| Compound | Case | Theory | Remark | Migration energy barrier for 3D percolation [eV] |
|---|---|---|---|---|
| zinc-blende gallium monophosphide | Si hopping between interstitial positions, 2+ charge state | HSE06 | - | 1.03 |
| zinc-blende cadmium(II) telluride | P hopping between interstitial positions, 1- charge state | CCSD(T) embedded in RPA+ | In r2SCAN, at the highest saddle, a mostly filled level lies 0.28 eV above the host's conduction edge, so with that method's gap the defect may not hold this charge there; this method missed its lab check | 0.61 |